{"formula": "Sr2Pt7AlP3", "sg": "I-4m2", "xc": "r²SCAN", "lightness in the CIE L*a*b* color space": 77, "a* (CIELAB colour)": 1, "CIELAB b*": 6, "chroma (C*ab)": 6}
{"formula": "La2NiPt", "sg": "P21/m", "xc": "r²SCAN", "lightness in the CIE L*a*b* color space": 78, "a* (CIELAB colour)": 1, "CIELAB b*": 0.00, "chroma (C*ab)": 1}